According to r2SCAN with HSE06 band edges, P on S's site in AgBS2 in R3c (site 18b at 0.13 0.02 0.12, in the growth that favours it most) (remark: further charges may be stable) has a midgap formation energy of 1.28 eV.
According to r2SCAN with HSE06 band edges, Tm at the Ga position in wurtzite GaN (growth conditions giving the lowest defect formation energy) has a midgap formation energy of 1.52 eV.
At the r2SCAN with HSE06 band edges level, the point defect Al(Si) in MgGa2SiN4 in I-42m (under the most favorable growth conditions for the defect) shows a midgap formation energy of 0.80 eV.
At the r2SCAN with HSE06 band edges level, the point defect Cr(Ge) in zinc-blende GeSi (under the most favorable growth conditions for the defect) shows a midgap formation energy of 3.07 eV.
According to r2SCAN with HSE06 band edges, Sc on Al's site in wurtzite AlN in P63mc (in the growth that favours it most) has a midgap formation energy of 1.33 eV.
According to r2SCAN+rVV10 with HSE06 band edges, the point defect Re(W) in W3Te2Se4 in P-6m2 (Wyckoff position 1a at (0, 0, 0), chemical potentials most favourable to the defect) has a midgap formation energy of 0.45 eV.
According to r2SCAN+rVV10 with HSE06 band edges, the point defect V(O) in anti-Ruddlesden-Popper Ca4Sb2O (under the most favorable growth conditions for the defect) (remark: further charges may be stable) has a midgap formation energy of -0.11 eV.
According to r2SCAN+rVV10 with HSE06 band edges, the point defect Cd(In) in CdInPS in R3m (under the most favorable growth conditions for the defect) has a midgap formation energy of 0.63 eV.
According to r2SCAN with HSE06 band edges, the point defect O(i) in La2O2(SO4) in C2/c (under the most favorable growth conditions for the defect) has a midgap formation energy of 1.79 eV.
At the r2SCAN with HSE06 band edges level, interstitial H in HfW2O8 in P213 (in the growth that favours it most) shows a midgap formation energy of 0.09 eV.
According to r2SCAN with HSE06 band edges, Sr on Ca's site in SrCa5O6 in C2/m (site 4g at 0 0.33 0, in the growth that favours it most) has a midgap formation energy of 0.19 eV.
At the r2SCAN with HSE06 band edges level, In on Ag's site in delafossite AgInO2 in R-3m (in equilibrium with the phases into which the crystal would decompose) (remark: further charges may be stable) shows a midgap formation energy of 2.61 eV.